Computed values

BaAu$_3$Sb (barium gold antimonide) in Cmcm, No. 63, (110) surface plane | r²SCAN | work function φ: 3.92 eV
Li$_2$VTe$_2$ (lithium vanadium telluride) in R$\bar{3}$m, No. 166 | Meep, on r²SCAN with the gap of HSE06 | extinction ratio of the wire grid at 193 nm: 28.2 dB | transmission of the wire grid at 193 nm: 28 %
P2S7 in P-1, at 300 K | r²SCAN+rVV10 | median MFP of heat-carrying phonons: 11 nm | median group velocity of heat-carrying phonons: 1.8 km/s | median phonon lifetime (heat-carrying modes): 5.9 ps
Ca2PtZn6 in P-3m1 | r²SCAN | imaginary part of the interband dielectric function at 3 eV: 7.0 | imaginary part of the interband dielectric function at 5 eV: 4.4
Li$_2$Cr$_2$SnO$_6$ (lithium chromium tin oxide) in Cmce, No. 64 | r²SCAN+U | Cr 3d orbital occupancy per atom: 4.1 | centroid of the occupied Cr 3d PDOS (E$_{VBM}$ = 0): -2.02 eV | Sn 5s orbital occupancy per atom: 0.7 | centroid of the occupied Sn 5s PDOS (E$_{VBM}$ = 0): -6.68 eV | Sn 5p orbital occupancy per atom: 0.9 | centroid of the occupied Sn 5p PDOS (E$_{VBM}$ = 0): -4.68 eV
Ca$_2$NpO$_5$ (calcium neptunium oxide) in C2/c, No. 15 | r²SCAN+U | E$_{hull}$: 12 meV atom⁻¹ | volumetric mass density: 5.48 g/cm3
ScLiO2 in P63/mmc | r²SCAN+D3(BJ)-ATM | lowest zone-center optical phonon frequency (negative if imaginary): -141.8 cm⁻¹ | mean electronic dielectric constant ε$_∞$: 3.455 | polarization-averaged long-wavelength refractive index: 1.859 | birefringence n$_∥$ − n$_⊥$ relative to the optic axis: -0.271
BiCZr$_2$ in P6$_3$/mmc, No. 194 | r²SCAN | ΔH$_f$: -0.76 eV/atom
In(001)/DyNiSb(110) Schottky contact | r²SCAN+rVV10 with HSE06 band edges (remark: this method failed a lab check: a barrier's change between two metals on one substrate; 4f levels left out) | n-SBH: 0.153 eV | p-SBH: 0.278 eV
Y2NiZn in P21/m | r²SCAN | ΔH$_f$: -0.38 eV/atom
Au$_3$Sn$_2$ intermetallic in Fdd2, No. 43 | r²SCAN | average Au Bader charge: -0.50 e | average Sn Bader charge: 0.75 e
Ir$_2$PtAl$_2$Co intermetallic in I4/mmm, No. 139 | PET-OMat-S (machine-learned potential) | v$_t$ (polycrystal): 2.270 km/s | Debye temperature from elastic wave velocities: 316.8 K